First-principles data

According to r2SCAN meta-GGA, Ca₄Ni₃Ga (space group Pmm2) has a states at the Fermi level per eV per atom of its element (Ca 3d) of 0.32, a states at the Fermi level per eV per atom of its element (Ni 3d) of 0.57, a states at the Fermi level per eV per atom of its element (Ga 4s) of 0.022 and a states at the Fermi level per eV per atom of its element (Ga 4p) of 0.75.

According to r2SCAN meta-GGA, Ca2SnS4 (space group Pbam) has a mean Bader charge (Ca) of 1.53 e, a mean Bader charge (Sn) of 1.71 e and a mean Bader charge (S) of -1.19 e.